According to r2SCAN+U shifted to the HSE06 gap, SrCo6O11 in P63/mmc has a computed blueshift of the absorption onset from the bandgap of 0.08 eV, a direct optical absorption onset E_onset at 10 μm⁻¹ of 1.86 eV, an optical absorption coefficient for vertical transitions at a wavelength of 589 nm of 26 per μm and a limiting efficiency of a 0.5-micrometre-thick solar cell based on the direct absorption spectrum of 30.7 %.